Computed values

[r2SCAN meta-GGA] rhombohedral Ba2Al3Ag (R-3m): volume of the unit cell (hexagonal axes, 18 atoms) = 464.0 Å³
[r2SCAN meta-GGA] Ta16Ni3Si4 (P422): volume of the unit cell = 373.1 Å³, number of formula units Z = 1
[r2SCAN meta-GGA] orthorhombic Na3Sr(O2)4 (Fmmm): volume of the unit cell = 641.8 Å³, number of formula units Z = 4
[r2SCAN meta-GGA] tetragonal KCuFeS2 (I-4m2): volume of the unit cell (Z = 2) = 198.3 Å³
[DFT-LDA] hexagonal Na3Sr3Sb2Bi (P-62m): volume of the unit cell (9 atoms) = 271.2 Å³
[r2SCAN+rVV10] monoclinic Zr2CoGe (P21/m): volume of the unit cell (8 atoms) = 141.0 Å³
[PBE+U] CrOCl (Pmmn): volume of the unit cell (6 atoms) = 111.2 Å³
[PET-OMat-S (machine-learned potential)] tetragonal Co2RuSi2 (I4/mmm): volume of the unit cell = 124.0 Å³, number of formula units Z = 2
[SCAN] ZrTaNbSi6 (P2): volume of the unit cell (Z = 1) = 135.2 Å³, volume per atom = 15.03 Å³
[HSE06 hybrid DFT] tetragonal LaCoGe3 (I4mm): volume of the unit cell (Z = 2) = 183.2 Å³
[HSE06 hybrid DFT] monoclinic Sr5N2Se2 (C2/m): volume of the unit cell (18 atoms) = 476.7 Å³
[GGA-PBEsol] monoclinic SnAs4S7 (Cm): volume of the unit cell (24 atoms) = 519.7 Å³
[PET-OMAD-S (machine-learned potential)] monoclinic Hf5TiRh8In2 (P2/m): volume of the unit cell = 263.4 Å³, number of formula units Z = 1
[r2SCAN meta-GGA] MoCo4 (I4/m): volume of the unit cell = 116.1 Å³, number of formula units Z = 2
[DFT-LDA] trigonal SrMg2Bi2 (P-3m1): volume of the unit cell = 152.8 Å³, number of formula units Z = 1
[r2SCAN meta-GGA] monoclinic La3YRu4Pb4Si4 (Cm): volume of the unit cell (Z = 2) = 706.4 Å³
[PET-OMAD-S (machine-learned potential)] rhombohedral Nb2WTiC4 (R3m): volume of the unit cell (hexagonal axes) = 252.8 Å³, number of formula units Z = 3, volume per atom = 10.53 Å³
[MACE-MPA-0 (machine-learned potential)] tetragonal Y4AgIn (P4/mmm): volume of the unit cell (Z = 1) = 169.8 Å³
[GGA-PBEsol] tetragonal BaSnO2Te (P4/mmm): volume of the unit cell (Z = 1) = 109.1 Å³
[HSEsol] monoclinic Sr8CuIn14PSe16S16 (Pm): volume of the unit cell = 1484 Å³, number of atoms in the cell = 56, volume per atom = 26.50 Å³
[PET-OMat-S (machine-learned potential)] YPt2Ge (P63/mmc): volume of the unit cell (8 atoms) = 151.8 Å³
[r2SCAN meta-GGA] rhombohedral TlInS2 (thallium indium sulfide) (R-3m): volume of the unit cell (hexagonal axes) = 291.0 Å³, number of formula units Z = 3
[r2SCAN+rVV10] monoclinic PbPtSe3 (P21/m): volume of the unit cell = 242.9 Å³, number of atoms in the cell = 10
[r2SCAN+U] CaFe15InSi15O48 (P1): volume of the unit cell = 888.8 Å³, number of formula units Z = 1, volume per atom = 11.11 Å³